{"formula": "NiGaSi", "sg": "F-43m, #216", "xc": "r²SCAN with the coupling to phonons", "Sommerfeld coefficient γ in r2SCAN [mJ/(mol K²)]": 3.03}